Calculated properties

[r2SCAN] Se1 Tl7 (P4/mmm, tetragonal): unit cell volume (8 atoms) = 237.8 Å³
[r2SCAN] Fe1 Ge1 Mn2 (P4/mmm, tetragonal): volume of the conventional unit cell (4 atoms) = 52.56 Å³
[r2SCAN] Rb2AgNbO4 (I-42m): cell volume = 329.0 Å³, number of formula units Z = 2, volume per atom = 20.56 Å³
[r2SCAN] Ag2 Pd1 Se1 (Cmcm, orthorhombic): unit cell volume (16 atoms) = 296.5 Å³